* CeCdIn in P-3m1: r²SCAN largest local moment 1.11 Bohr magnetons, volume magnetization μ0M 0.00 T, modulus of the electron spin polarization P(EF) 0.00 %, FM stabilisation energy against the most favourable competing order -9 meV per magnetic atom